{"compound": "CsAsH2", "space_group": "P4/mbm", "method": "r2SCAN+rVV10", "unit cell volume [Å³]": 365.6, "number of atoms in the cell": 16}